silver permanganate (AgMnO4) [P2_1/c, monoclinic] was studied in DFT (r2SCAN), where its magnetic moment per formula unit equals 0.00 μB. the vanadium tin platinum telluride VSnPtTe6 [Cm, monoclinic] was studied in DFT (r2SCAN) (remark: another spin order may be lower), where its magnetic moment equals 1.90 μB per formula unit.